First-principles data

HfGe2SiO8 (space group No. 143) by SevenNet-l3i5 (machine-learned potential) → unit cell volume (Z = 1) 239.6 Å³
BaAl2B2O7 (space group No. 155) by DFT (PBEsol) → unit-cell volume (hexagonal axes, 36 atoms) 534.1 Å³
NaBaHgBi (space group F-43m) by r2SCAN meta-GGA → volume of the unit cell 539.3 Å³, number of atoms in the cell 16, volume per atom 33.70 Å³
KCo2N2 (potassium cobalt nitride) (space group No. 140) by DFT-LDA → volume of the conventional unit cell (20 atoms) 315.8 Å³
Zr3SeS5 (space group No. 8) by r2SCAN+rVV10 → volume of the conventional unit cell (Z = 2) 408.1 Å³
Co5SiP2 (space group No. 1) by r2SCAN+rVV10 → unit cell volume 879.2 Å³, number of formula units Z 10
Be2C3 (beryllium carbide) (space group No. 58) by PBEsol+D3(BJ) → volume of the unit cell (Z = 2) 79.25 Å³
RuPd3Ir2Si3 (ruthenium palladium iridium silicide) (space group No. 44) by DFT (PBEsol) → cell volume V (Z = 4) 499.3 Å³
InGaO3 (indium gallium oxide) (space group No. 12) by SevenNet-0 (machine-learned potential) → unit cell volume 242.0 Å³, number of atoms in the cell 20, volume per atom 12.10 Å³
SrAgIBr5 (space group No. 1) by SOGGA → unit cell volume (8 atoms) 286.6 Å³, volume per atom 35.82 Å³
intermetallic HfZr3Ni6 (space group No. 8) by HSE06 hybrid DFT → unit cell volume 302.1 Å³, number of formula units Z 2
CaGe3HCl5 (space group No. 156) by vdW-DF-cx → volume of the conventional unit cell (Z = 1) 256.2 Å³
Mg3SnSe2Te2 (space group Pmmm) by r2SCAN meta-GGA → unit cell volume 202.5 Å³, number of formula units Z 1
m-HfO2 by DFT (PBEsol) → cell volume 135.4 Å³, number of atoms in the cell 12
Y2MnTe4 (yttrium manganese telluride) (space group No. 227) by r2SCAN+rVV10 → unit cell volume (56 atoms) 1901 Å³
GeSc2Se2Te2 (space group No. 119) by DFT (PBE) → volume of the conventional unit cell 373.8 Å³, number of atoms in the cell 14